[r²SCAN+rVV10] amorphous Si79Al21 oxynitride with 51% N (remark: a learned potential made the glass; this method failed its lab check; its conductivities tend to be low): Allen-Feldman thermal conductivity at 600 K = 1.53 W m-1 K-1